WC run on Au2 S4 Si1 Zn1 (I-4, #82) finished: conventional cell volume = 321.4 Å³, number of atoms in the cell = 16